{"formula": "cadmium germanium phosphide chalcopyrite", "xc": "PBE", "unit cell volume (16 atoms) [Å³]": 369.7, "volume per atom [Å³]": 23.11}
{"formula": "ZrClI₃", "sg": "No. 186", "xc": "HSE06+D3", "remark": "doubtful: two programs disagree under rev-vdW-DF2", "unit cell volume [Å³]": 493.8, "number of formula units Z": 2, "volume per atom [Å³]": 49.38}
{"formula": "KPb2IrO6", "sg": "Pnnm", "xc": "r2SCAN", "cell volume (Z = 2) [Å³]": 299.4}
{"formula": "GaCu₃Pd₄", "sg": "No. 139", "xc": "r2SCAN", "volume of the unit cell [Å³]": 215.2, "number of formula units Z": 2}
{"formula": "Ga", "sg": "Cmcm", "xc": "r2SCAN", "unit-cell volume (4 atoms) [Å³]": 72.52}
{"formula": "RuZrSi₃", "sg": "No. 107", "xc": "r2SCAN", "unit cell volume [Å³]": 159.0, "number of atoms in the cell": 10, "volume per atom [Å³]": 15.90}
{"formula": "MoCo3", "sg": "P4/mmm", "xc": "MACE-MPA-0 (machine-learned potential)", "volume of the unit cell [Å³]": 95.95, "number of atoms in the cell": 8, "volume per atom [Å³]": 11.99}
{"formula": "TaBiNa₂O₆", "sg": "No. 146", "xc": "r2SCAN+rVV10", "unit cell volume (hexagonal axes) [Å³]": 368.1, "number of formula units Z": 3}
{"formula": "tetrataenite (FeNi)", "xc": "PBEsol", "remark": "not the ground state", "conventional cell volume [Å³]": 21.21, "number of formula units Z": 1}
{"formula": "Pt₈W", "sg": "No. 139", "xc": "EAM (force field)", "unit cell volume (Z = 2) [Å³]": 276.2, "volume per atom [Å³]": 15.34}
{"formula": "NbTaCs₂O₆", "sg": "No. 25", "xc": "PET-MAD-S 1.6+D3(BJ) (machine-learned potential)", "unit cell volume [Å³]": 177.8, "number of formula units Z": 1, "volume per atom [Å³]": 17.78}
{"formula": "AuCaC₂", "sg": "No. 38", "xc": "HSE03", "volume of the unit cell (Z = 2) [Å³]": 122.1}
{"formula": "SnSi₃O₈", "sg": "No. 71", "xc": "PBE", "volume of the conventional unit cell [Å³]": 220.0, "number of formula units Z": 2, "volume per atom [Å³]": 9.167}
{"formula": "Zn₂CdSb₂", "sg": "No. 164", "xc": "PBE", "unit cell volume [Å³]": 124.5, "number of formula units Z": 1, "volume per atom [Å³]": 24.90}
{"formula": "PtTi₂Si₂", "sg": "No. 71", "xc": "PET-OMat-S (machine-learned potential)", "volume of the conventional unit cell (10 atoms) [Å³]": 151.1}
{"formula": "W₃In", "sg": "No. 225", "xc": "PBE", "unit-cell volume [Å³]": 274.5, "number of atoms in the cell": 16, "volume per atom [Å³]": 17.15}
{"formula": "ZnInSiN3", "sg": "Cc", "xc": "PBEsol", "unit cell volume [Å³]": 283.2, "number of formula units Z": 4}
{"formula": "InN", "sg": "F-43m", "xc": "LDA", "unit cell volume (Z = 4) [Å³]": 120.4}
{"formula": "Ta5Se2", "sg": "I4/mmm", "xc": "optB86b-vdW", "unit cell volume (Z = 2) [Å³]": 262.8}
{"formula": "FeEu₂H₆", "sg": "No. 225", "xc": "HSE06", "cell volume [Å³]": 393.2, "number of atoms in the cell": 36}
{"formula": "CoNiCu", "sg": "P3m1", "xc": "EAM (force field)", "conventional cell volume (Z = 1) [Å³]": 33.78}
{"formula": "BiZrMg", "sg": "No. 129", "xc": "r2SCAN", "conventional cell volume [Å³]": 143.7, "number of formula units Z": 2, "volume per atom [Å³]": 23.95}
{"formula": "Al₅Ir₃Re", "sg": "No. 65", "xc": "r2SCAN", "volume of the conventional unit cell (36 atoms) [Å³]": 490.7}
{"formula": "Ru2SnSi", "sg": "P4/mmm", "xc": "r2SCAN", "unit cell volume [Å³]": 57.84, "number of formula units Z": 1, "volume per atom [Å³]": 14.46}
{"formula": "Ni₅Si", "sg": "No. 12", "xc": "r2SCAN", "cell volume V [Å³]": 125.3, "number of atoms in the cell": 12, "volume per atom [Å³]": 10.44}
{"formula": "orpiment (arsenic trisulfide)", "sg": "No. 14", "xc": "vdW-DF2", "cell volume [Å³]": 553.8, "number of formula units Z": 4}
{"formula": "C40 tantalum digermanide", "xc": "rev-vdW-DF2", "volume of the unit cell [Å³]": 149.7, "number of atoms in the cell": 9}
{"formula": "Ga₄Pb₄GeS₁₂", "sg": "No. 114", "xc": "r2SCANh", "volume of the unit cell (Z = 2) [Å³]": 1016}
{"formula": "K₃BrI₂", "sg": "No. 164", "xc": "MACE-MPA-0 (machine-learned potential)", "conventional cell volume [Å³]": 259.7, "number of atoms in the cell": 6}
{"formula": "Be₇Co₂Si₂", "sg": "No. 6", "xc": "r2SCAN", "unit cell volume [Å³]": 95.70, "number of formula units Z": 1, "volume per atom [Å³]": 8.700}
{"formula": "strontium tungstate", "sg": "No. 125", "xc": "r2SCAN+rVV10", "unit-cell volume [Å³]": 171.4, "number of atoms in the cell": 12}
{"formula": "PdTaS₂", "sg": "No. 187", "xc": "PET-OMat-S (machine-learned potential)", "unit-cell volume [Å³]": 72.95, "number of formula units Z": 1, "volume per atom [Å³]": 18.24}